DFT results

compound	symmetry	functional	result
HfV2SnS8	Pm	r2SCAN+D3(BJ)	cell volume V (Z = 1) 241.7 Å³
Rb2LiTaO4	Cmc21	r2SCAN+rVV10	cell volume V (Z = 4) 577.9 Å³
InAlPAs	P3m1	DFT (r2SCAN)	cell volume V 96.94 Å³; number of formula units Z 1; volume per atom 24.23 Å³
La2CuZnSi2	Amm2	DFT (PBEsol)	cell volume V 255.0 Å³; number of formula units Z 2; volume per atom 21.25 Å³
LiCu(BF4)F2	Ama2	DFT (r2SCAN)	cell volume V (36 atoms) 539.6 Å³
BaSrAu4	Immm	DFT (r2SCAN)	cell volume V 323.3 Å³; number of formula units Z 2
BaSrRhPb	R3m	DFT (PBEsol)	cell volume V (hexagonal axes) 464.0 Å³; number of atoms in the cell 12
Ti3Ru	Fm-3m	DFT (r2SCAN)	cell volume V (Z = 4) 251.6 Å³
Pr2IrCu	P2_1/m	DFT (PBEsol)	cell volume V 186.6 Å³; number of atoms in the cell 8
LiPd2Ag3	Cmmm	r2SCAN+rVV10	cell volume V 185.9 Å³; number of atoms in the cell 12
tungsten tetraboride	P6_3/mmc	DFT (r2SCAN)	cell volume V 82.60 Å³; number of formula units Z 2
tetradymite (Bi2Te2S)	R-3m	r2SCAN+D3	cell volume V (hexagonal axes) 478.6 Å³; number of atoms in the cell 15
CaErAgTe3	P2_1/m	r2SCAN+rVV10	cell volume V 350.9 Å³; number of formula units Z 2
Hf4ZnGaN2	P-6m2	hybrid DFT (HSE06)	cell volume V 124.5 Å³; number of formula units Z 1
NaBSe2	I-42d	DFT (r2SCAN)	cell volume V (16 atoms) 314.7 Å³
Cs4SnPb3Br12	I4/m	DFT (PBEsol)	cell volume V (40 atoms) 1555 Å³; volume per atom 38.87 Å³